First-principles data

orthorhombic silver thiophosphate (010)/cubic silicon(111) | r2SCAN+rVV10 with HSE06 band edges | valence band offset of Ag₃PS₄ with respect to Si: -0.377 eV | conduction band offset of Ag₃PS₄ with respect to Si: 0.803 eV
amorphous Na2Si2O5, Sb on Si's site | HSE06 (remark: this method missed its lab check; a learned potential made the glass; HSE06 spreads holes too much in silica) | σ of the vertical level E − E_V over sites, q = +1 → 0: 0.24 eV | σ of the vertical level E − E_V over sites, q = 0 → -1: 0.53 eV | σ of the vertical level E − E_V over sites, q = -1 → 0: 0.25 eV
Sr2BiIn3O8 (space group R3m) | r²SCAN | number of 5p electrons per indium atom in filled states: 0.7 | normalized first moment of the occupied In 5p projected density of states about the VBM: -2.92 eV | number of 2p electrons per oxygen atom in filled states: 5.0 | normalized first moment of the occupied O 2p projected density of states about the VBM: -2.01 eV
Hf₃ZrO (space group R3) | r²SCAN | net magnetic moment μ: 0.00 μ_B/atom
C12H21CuN2Si (space group P-1) | HSE06 | calculated E_g: 4.29 eV
Sr₂GaSnBi (space group Pmmn) | r2SCAN+rVV10 | average Bader volume per Sr atom: 21.5 Å3 | average Bader volume per Ga atom: 25.8 Å3 | average Bader volume per Sn atom: 43.7 Å3 | average Bader volume per Bi atom: 52.1 Å3
amorphous Ge23Se48Te29 | r2SCAN+rVV10 (remark: a learned potential made the glass) | ε(0): 13.4
strontianite (SrCO3) (space group Pnma), electrons | HSE06 + spin-orbit coupling | Seebeck coefficient S at T = 600 K and doping concentration 1e+18 cm⁻³: -579 μV K⁻¹ | Seebeck coefficient S at T = 600 K and doping concentration 1e+19 cm⁻³: -382 μV K⁻¹ | Seebeck coefficient S at T = 600 K and doping concentration 1e+20 cm⁻³: -194 μV K⁻¹ | Seebeck coefficient S at T = 600 K and doping concentration 1e+21 cm⁻³: -56 μV K⁻¹
body-centered cubic lithium(110) deposited on monoclinic AlGa₃N₄(010) [wurtzite (11-20)] | r2SCAN+rVV10 with HSE06 band edges (remark: this method failed a lab check: a barrier's change between two metals on one substrate) | electron injection barrier: 1.30 eV | hole injection barrier: 2.44 eV
YScGeO₅ (space group C2/c), (110)-oriented surface, top layer O, then YGeO | r²SCAN | outward displacement of the outermost O atoms relative to the slab centre: -0.90 Å
YGe₂ (space group Cmcm) | r²SCAN | E_form: -0.66 eV per atom
Ba₂PdGaAl₆ (space group R-3m) | r²SCAN | (ρλ)_max (worst transport axis): 32.5 ×10⁻¹⁶ Ω m²